Calculated properties

Within PBEsol, Zr2Ru3NiSi2Ge (space group Amm2, No. 38) is found to have a unit cell volume of 267.5 Å³, a number of formula units Z of 2 and a volume per atom of 14.86 Å³.
CdTe (space group Cmc21) was studied in PBEsol, where its unit cell volume (8 atoms) equals 273.9 Å³ and its volume per atom equals 34.23 Å³.
Within r2SCAN, Ni2Ru2Rh7 (space group P-1, No. 2) is found to have a unit cell volume of 145.1 Å³ and a number of atoms in the cell of 11.
Within PBE, Ta2O5 (space group I4/mmm, No. 139) is found to have a unit cell volume (14 atoms) of 266.8 Å³ and a volume per atom of 19.06 Å³.
LiRhZn2 (space group Fm-3m, No. 225) was studied in WC, where its unit cell volume equals 211.7 Å³, its number of formula units Z equals 4 and its volume per atom equals 13.23 Å³.
Al4SeS3Te2 (space group Cm, No. 8) was studied in r2SCAN, where its unit cell volume equals 529.3 Å³ and its number of formula units Z equals 2.
HfMoO5 (space group P41212) was studied in r2SCAN+rVV10, where its unit cell volume (28 atoms) equals 446.9 Å³.
Sc2GaAlN4 (space group C2/m, No. 12) was studied in r2SCAN, where its unit cell volume equals 161.5 Å³ and its number of formula units Z equals 2.
Within r2SCAN, Si2GeSn (space group P3m1) is found to have a unit cell volume of 97.07 Å³, a number of atoms in the cell of 4 and a volume per atom of 24.27 Å³.
Within MEAM (force field), L10 PtFe is found to have a unit cell volume of 26.67 Å³, a number of atoms in the cell of 2 and a volume per atom of 13.34 Å³.
Tl3B2Cl9 (space group P-1) was studied in r2SCAN+rVV10, where its unit cell volume (14 atoms) equals 378.4 Å³ and its volume per atom equals 27.03 Å³.
Xe (space group Fm-3m, No. 225) was studied in r2SCAN+D3(BJ), where its unit cell volume equals 244.6 Å³, its number of atoms in the cell equals 4 and its volume per atom equals 61.14 Å³.
Sr2PbS3 (space group C2/c) was studied in LDA, where its unit cell volume equals 614.2 Å³, its number of atoms in the cell equals 24 and its volume per atom equals 25.59 Å³.
Au3Ga4Al2 (space group P-3m1, No. 164) was studied in r2SCAN, where its unit cell volume (Z = 1) equals 165.4 Å³.
SnGe3 (space group R-3m, No. 166) was studied in MACE-MPA-0 (machine-learned potential), where its unit cell volume (hexagonal axes) equals 628.2 Å³ and its number of formula units Z equals 6.
Within r2SCAN, VAg3Au (space group Cmcm, No. 63) (remark: not the ground state; doubtful) is found to have a unit cell volume of 329.9 Å³ and a number of formula units Z of 4.
Within SCAN, K2Hg(CN)4 (space group Fd-3m, No. 227) is found to have a unit cell volume (Z = 8) of 2067 Å³.
Within r2SCAN+U, BiCo2O6 (space group P-31m) is found to have a unit cell volume of 91.80 Å³ and a number of atoms in the cell of 9.
Within r2SCAN+rVV10, CuP2Se6 (space group C2/c, No. 15) is found to have a unit cell volume of 865.4 Å³, a number of atoms in the cell of 36 and a volume per atom of 24.04 Å³.
Within r2SCAN+rVV10, ordered Hg0.25Cd0.75S (space group Pmn21, No. 31) is found to have a unit cell volume (16 atoms) of 402.9 Å³ and a volume per atom of 25.18 Å³.
SrMgAg2Zn2 (space group P-3m1, No. 164) was studied in PBEsol, where its unit cell volume equals 126.2 Å³, its number of formula units Z equals 1 and its volume per atom equals 21.03 Å³.
GaSb-I was studied in LDA, where its unit cell volume (8 atoms) equals 222.1 Å³ and its volume per atom equals 27.77 Å³.
PuNiC2 (space group Amm2, No. 38) was studied in r2SCAN, where its unit cell volume equals 101.5 Å³ and its number of formula units Z equals 2.
Within PBEsol, ZnCuSi2O6 (space group R3, No. 146) is found to have a unit cell volume (hexagonal axes) of 268.9 Å³ and a number of formula units Z of 3.